{"formula": "Pd3Ni2", "sg": "P4/nmm, tetragonal", "xc": "r²SCAN+DMFT at 600 K with a fixed double counting", "magnetic-ion contribution to the states at the poorer edge of the DMFT gap (0 if there is no gap or a wide band sets it) [%]": 0.00, "electronic heat capacity coefficient by DMFT [mJ/(mol K²)]": 54.5}
{"formula": "Ba2AlSnSe5", "sg": "Cmc21", "xc": "r²SCAN+rVV10", "formation energy relative to the convex hull [meV/atom]": 56, "cohesive energy of the solid [eV/atom]": 4.29, "DOS(EF) [per eV per atom]": 0.44, "unrenormalised electronic heat capacity coefficient [mJ/(mol K²)]": 9.36, "theoretical density [g/cm³]": 5.20, "ΔEf with SOC [eV/atom]": -1.486}
{"formula": "Ba2Si3O8", "sg": "P21/c, monoclinic", "experiment": "standard entropy = 63.6 cal/(mol K) (298 K)", "xc": "r²SCAN", "entropy of lattice vibrations at 50 K [J/(mol K)]": 27, "entropy of lattice vibrations at 100 K [J/(mol K)]": 81, "entropy of lattice vibrations at 200 K [J/(mol K)]": 178, "entropy of lattice vibrations at 298 K [J/(mol K)]": 257, "entropy of lattice vibrations at 600 K [J/(mol K)]": 436, "entropy of lattice vibrations at 1000 K [J/(mol K)]": 586}
{"formula": "Bi3Sc4Te", "sg": "Cmmm, orthorhombic", "xc": "r²SCAN+rVV10", "formation energy relative to the convex hull [meV/atom]": 13, "cohesive energy of the solid [eV/atom]": 4.36, "DOS(EF) [per eV per atom]": 0.31, "unrenormalised electronic heat capacity coefficient [mJ/(mol K²)]": 5.92, "theoretical density [g/cm³]": 7.36, "ΔEf with SOC [eV/atom]": -0.966}
{"formula": "Al3ReCe2", "sg": "P63/mmc, hexagonal", "xc": "r²SCAN", "formation energy relative to the convex hull [meV/atom]": 0.0, "cohesive energy of the solid [eV/atom]": 4.81, "DOS(EF) [per eV per atom]": 0.72, "unrenormalised electronic heat capacity coefficient [mJ/(mol K²)]": 10.14, "theoretical density [g/cm³]": 7.59, "ΔEf with SOC [eV/atom]": -0.423}
{"formula": "Cr2Ga4O9", "sg": "P-3c1, trigonal", "xc": "r²SCAN+U", "heat capacity Cv at 50 K [J/(mol K)]": 20, "heat capacity Cv at 100 K [J/(mol K)]": 82, "heat capacity Cv at 200 K [J/(mol K)]": 202, "heat capacity Cv at 298 K [J/(mol K)]": 272, "heat capacity Cv at 600 K [J/(mol K)]": 344, "heat capacity Cv at 1000 K [J/(mol K)]": 363}
{"formula": "GaB2NAs2", "sg": "P3m1, trigonal", "xc": "GGA-PBEsol", "lowest optical phonon frequency at Γ (imaginary shown as negative) [cm^-1]": 104.1, "linear CTE α_avg (300 K) [ppm/K]": 4.536, "linear thermal expansivity normal to the c-axis at 300 K [ppm/K]": 4.865, "linear expansion coefficient α∥c at 300 K [ppm/K]": 3.879, "thermodynamic Grüneisen parameter γth at 300 K": 0.868, "Cp at 300 K [J/(mol K)]": 105.60}
{"formula": "AlMnV4", "sg": "P4/mmm, tetragonal", "xc": "PBEsol+DMFT", "Sommerfeld coefficient γ [mJ/(mol K²)]": 19.452}
{"formula": "Mg3Rh2Pd", "sg": "Cmmm", "xc": "r²SCAN", "formation energy relative to the convex hull [meV/atom]": 0.0, "cohesive energy of the solid [eV/atom]": 3.93, "DOS(EF) [per eV per atom]": 0.38, "unrenormalised electronic heat capacity coefficient [mJ/(mol K²)]": 5.34, "theoretical density [g/cm³]": 7.11}
{"formula": "Cu3RhTi2", "sg": "Fddd, orthorhombic", "xc": "r²SCAN", "formation energy relative to the convex hull [meV/atom]": 80, "cohesive energy of the solid [eV/atom]": 4.68, "DOS(EF) [per eV per atom]": 0.69, "unrenormalised electronic heat capacity coefficient [mJ/(mol K²)]": 9.78, "theoretical density [g/cm³]": 8.00}
{"formula": "NiPtFe2Mn2", "sg": "Amm2, orthorhombic", "xc": "PBEsol+DMFT", "Sommerfeld coefficient γ [mJ/(mol K²)]": 80.46}
{"formula": "TaNbMo2C2", "sg": "P3m1", "xc": "PBEsol+DMFT", "Sommerfeld coefficient γ [mJ/(mol K²)]": 5.496}
{"formula": "chalcopyrite AlCuSe2", "xc": "r²SCAN", "entropy of lattice vibrations at 50 K [J/(mol K)]": 16.8, "entropy of lattice vibrations at 100 K [J/(mol K)]": 47.6, "entropy of lattice vibrations at 200 K [J/(mol K)]": 97.6, "entropy of lattice vibrations at 298 K [J/(mol K)]": 132.8, "entropy of lattice vibrations at 600 K [J/(mol K)]": 199.6, "entropy of lattice vibrations at 1000 K [J/(mol K)]": 249.6}
{"formula": "Zn23La6Ge", "sg": "Fm-3m, cubic", "xc": "r²SCAN", "formation energy relative to the convex hull [meV/atom]": 60, "cohesive energy of the solid [eV/atom]": 2.39, "DOS(EF) [per eV per atom]": 0.37, "unrenormalised electronic heat capacity coefficient [mJ/(mol K²)]": 26.4, "theoretical density [g/cm³]": 7.01}
{"formula": "RbO4", "sg": "Cmce, orthorhombic", "xc": "r²SCAN", "formation energy relative to the convex hull [meV/atom]": 0.0, "cohesive energy of the solid [eV/atom]": 3.00, "DOS(EF) [per eV per atom]": 0.39, "unrenormalised electronic heat capacity coefficient [mJ/(mol K²)]": 4.60, "theoretical density [g/cm³]": 2.62}
{"formula": "Al3NiLa3Si2", "sg": "P-62m, hexagonal", "xc": "r²SCAN", "formation energy relative to the convex hull [meV/atom]": 85, "cohesive energy of the solid [eV/atom]": 4.69, "DOS(EF) [per eV per atom]": 0.46, "unrenormalised electronic heat capacity coefficient [mJ/(mol K²)]": 9.72, "theoretical density [g/cm³]": 5.19}